Simulation summary

monoclinic CoCuCsF7 (No. 7) / r2SCAN+U / largest atomic magnetic moment 3.08 Bohr magnetons / saturation magnetic polarisation Js 0.00 T